ZnPbAsSb in Cc by hybrid DFT (HSE06) -> volume of the unit cell 476.9 Å³, number of atoms in the cell 16, volume per atom 29.81 Å³